Simulation summary

- Ba2ZrS4 in I4/mmm, #139, vanadium replacing Zr: r2SCAN+rVV10 with HSE06 band edges (remark: The perfect crystal gains by a distortion that a defect or a carrier set off in another calculation, so it is probably unstable at 0 K, and these numbers are for the undistorted form) zero-phonon line energy E_ZPL for capture of an electron by the defect with charge +1 0.74 eV, relaxation energy for electron capture in charge state +1 0.58 eV, average vibrational quantum for electron capture by a centre of charge +1 34 meV, lower-bound estimate of the Huang–Rhys parameter S for electron trapping in charge state +1 17.3, classical ΔE_b for nonradiative electron capture at charge +1 0.01 eV
- P4Se3 in R3m, #160: r2SCAN+rVV10 compression modulus 10 GPa
- C11H10Cl2CuIN2S2(100) surface in P-1, #2, outermost layer Cl, subsurface H, from the bulk band edges: HSE06 surface electron affinity (EA) 2.70 eV
- Ba2Pd2Al in R-3m, #166: r2SCAN+rVV10 asymmetry parameter of the electric field gradient at Al 0.00, magnitude of C_Q(Al) 9.44 MHz, highest ν_NQR(Al) 2.83 MHz
- Sc2PdAuAg2 in Amm2, #38: HSEsol calculated bandgap 0.00 eV
- Ca2MnSe3 in Pnma, #62: r2SCAN net magnetization 0.00 μB/atom
- Na4SnS4 in P-421c, holes: r2SCAN + SOC peak τ-scaled power factor σS²/τ at room temperature 9.9 ×10¹⁰ W/(m K² s), peak τ-scaled power factor σS²/τ at 600 K 21 ×10¹⁰ W/(m K² s), peak τ-scaled power factor σS²/τ at 900 K 27 ×10¹⁰ W/(m K² s)
- HfVO4(010) surface in C2/m, #12, outermost layer HfVO4, subsurface HfVO4, from the bulk band edges: HSE06 surface electron affinity (EA) 3.62 eV
- MgIrSn4 in I4/mcm: r2SCAN Bader volume averaged over Mg sites 6.5 Å^3, Bader volume averaged over Ir sites 24.9 Å^3, Bader volume averaged over Sn sites 25.7 Å^3
- YCoIn2 in Cmcm, #63: MACE-MPA-0 (machine-learned potential) lowest zone-centre optic mode frequency (negative when imaginary) 78.28 1/cm
- LaPdGe2(001) surface in Cmcm, #63, thickness t = 6.6 Å: r2SCAN surface energy γ 1.07 J/m2
- NbPtSi in Pnma: r2SCAN compression modulus 231 GPa
- CoNi2Pt3 in Cmmm, #65: r2SCAN net magnetization 0.85 μB/atom
- Rb3NaCe2S6 in C2/m: r2SCAN+rVV10 shifted to the HSE06 gap n(589 nm, E ⊥ ab) 2.28, RI at 589 nm (along b) 2.58, refractive index along the a axis at 589 nm 2.58
- La2PdPt3Al2 in P3m1, #156: r2SCAN width of the energy range where the principal components of Re ε differ in sign 0.00 eV, average imaginary part of the interband relative permittivity (800–2500 nm) 36
- BiCuS2 (001)/Ag2GeS3 (010) interface: r2SCAN+rVV10 work of separation 0.740 J/m2, shortest interatomic distance across the interface 2.28 Å, interface dipole -0.361 eV
- LaNbSn2 in I4/mmm, #139: r2SCAN formation energy -0.42 eV atom⁻¹
- Y4InCBi in Cmcm, #63: r2SCAN principal EFG component V_zz at the Bi site -17.7 ×10²¹ V/m², asymmetry parameter of the electric field gradient at Bi 0.08, magnitude of C_Q(Bi) 181 MHz, highest ν_NQR(Bi) 30.1 MHz
- Rb7InGe8Te12 in R3, #146: HSE06 calculated bandgap 1.90 eV
- CaMg14CrO16 in Pmmm, #47: r2SCAN+U effective DOS N_v (T = 300 K) 2.9e+20 cm⁻³, energy offset ΔE to the next same-spin valence band 1.37 eV
- V2(PO4)3 in P21/c: r2SCAN+U logarithmic volume derivative of the magnetic moment 0.46, bulk modulus 61.0 GPa
- Sn4SO7 in R3, #146, [0001]–[1-100] shear strain: +3%: r2SCANh calculated direct gap E_g,dir 1.670 eV
- MnCoAl12 in Amm2, #38: r2SCAN elastic stiffness constant C11 173 GPa, elastic stiffness constant C12 51.2 GPa, elastic stiffness constant C13 83.5 GPa, elastic stiffness constant C22 236 GPa, elastic stiffness constant C23 44.0 GPa, elastic stiffness constant C33 200 GPa
- Ta2PdSe6 in C2/m, #12, holes: HSE06 + SOC peak τ-scaled power factor σS²/τ at room temperature 1.1 ×10¹⁰ W/(m K² s), peak τ-scaled power factor σS²/τ at 600 K 1.5 ×10¹⁰ W/(m K² s), peak τ-scaled power factor σS²/τ at 900 K 1.0 ×10¹⁰ W/(m K² s)
- Li6Zn2In4Ga8Se12S5 in P-3m1, #164: r2SCAN+rVV10 formation energy -0.87 eV atom⁻¹
- BaGa2HfCl8 in P2/m, #10: HSE06 calculated smallest direct gap 3.59 eV, calculated band-gap energy (incl. SOC) 3.42 eV, calculated smallest direct gap including spin–orbit coupling (SOC) 3.57 eV
- Pd2PtCu9 in P4/mmm, #123: r2SCAN average volume per atom 12.4 Å³/atom
- Ga3PSb2(11-20) surface in P3m1, #156, thickness t = 4.2 Å: PBEsol calculated bandgap 1.22 eV
- MgSb2I2 in P-3m1, #164: r2SCAN+rVV10 mass density 4.91 g/cm3, formation energy with respect to competing phases 37 meV atom⁻¹, cohesive energy 2.76 eV atom⁻¹
- TiSi (001)/SnSb2Te4 (0001) interface: r2SCAN+rVV10 (remark: this method failed a lab check: work of separation) work of separation 0.86 J/m2
- Ta3SeS8 in P21/m: vdW-DF-cx average volume per atom 18.2 Å³/atom
- Sr2EuS3 in P-3m1, #164: r2SCAN+rVV10 saturation magnetization 0.51 T, spin polarization P at the Fermi energy 94 %